r²SCAN+rVV10 run on OsRbHBr6 (P1, No. 1) finished: net magnetization = 0.00 μB/atom
r²SCAN+U run on Ta2CoMg2O8 (C2/c, No. 15) finished: net magnetization = 0.23 μB/atom
r²SCAN+rVV10 run on ScGe3As5 (C2/m, No. 12) finished: net magnetization = 0.00 μB/atom
r²SCAN+rVV10 run on FePd2Se6 (C2/m) finished: net magnetization = 0.00 μB/atom